First-principles data

Crystal  Symmetry  Theory  Result
BaAu₂SnTe₄  P-42₁c  hybrid DFT (HSE06)  computed least direct gap 1.65 eV
Ba(N₃)Br  P2₁/m  hybrid DFT (HSE06)  computed least direct gap 5.22 eV; computed band gap with spin-orbit coupling 5.08 eV; computed least direct gap with spin-orbit coupling 5.09 eV
Tl₂MgUSe₄  P2/m  r2SCAN+rVV10  computed least direct gap 0.68 eV; computed band gap with spin-orbit coupling 0.00 eV
HfRu₂Se₆  Pmn2₁  r2SCAN+rVV10  computed least direct gap 0.69 eV